barium cerium palladium oxide (Ba₄CePd₃O₁₂) (C2/m) | r²SCAN | energy of formation -2.1 eV per atom
BaCO₃ (R3m) | r²SCAN | rms displacement along one axis at 0 K (Ba) 0.038 Å | rms displacement along one axis at 0 K (C) 0.055 Å | rms displacement along one axis at 0 K (O) 0.067 Å
intermetallic Fe₂CoMn₃ (P2/m), pressure: 12 GPa | PBEsol | net moment 0.0 μB per atom
intermetallic Ti₂MoRh (P4/mmm) | r²SCAN | states at the Fermi level 0.61 per eV per atom